We ran DFT-PBEsol on Al₂Zr₄CN (#164) and found that its unit cell volume is 132.4 Å³ and its number of atoms in the cell is 8.
When niobium tin platinum sulfide (NbSnPtS₆) (#156) is calculated with rev-vdW-DF2, the unit cell volume (9 atoms) is 182.7 Å³ and the volume per atom is 20.31 Å³.
When CsBaAs (F-43m) is calculated with DFT (r2SCAN), the unit cell volume is 537.1 Å³ and the number of formula units Z is 4.
We ran r²SCAN+D3(BJ) on Sn₃GeS₂Se₆ (#6) and found that its unit cell volume is 295.6 Å³, its number of formula units Z is 1 and its volume per atom is 24.63 Å³.
When L12 Pt₃Y is calculated with DFT (r2SCAN), the unit cell volume (4 atoms) is 68.76 Å³.
When HgMgNF (#156) is calculated with DFT-PBE, the unit cell volume (Z = 1) is 66.64 Å³ and the volume per atom is 16.66 Å³.
When nickel indium germanide (NiInGe) (#12) is calculated with DFT (r2SCAN), the unit cell volume is 216.1 Å³, the number of formula units Z is 4 and the volume per atom is 18.01 Å³.
We ran DFT (r2SCAN) on the Y-Pt compound Y₅Pt₄ (#62) and found that its unit cell volume is 830.9 Å³ and its number of formula units Z is 4.
We ran PET-OMat-S (machine-learned potential) on nickel telluride (NiTe) (#87) and found that its unit cell volume is 325.2 Å³ and its number of formula units Z is 8.
We ran DFT (r2SCAN) on PbIn₂Br₂I₂ (#12) and found that its unit cell volume is 547.0 Å³ and its number of atoms in the cell is 14.
When CrMn₂BrCl₅ (#31) is calculated with r²SCAN+U+rVV10, the unit cell volume is 411.1 Å³ and the number of atoms in the cell is 18.
When Al5N2PAs2 (R3m) is calculated with PET-OMAD-S (machine-learned potential), the unit cell volume (hexagonal axes) is 506.3 Å³, the number of formula units Z is 3 and the volume per atom is 16.88 Å³.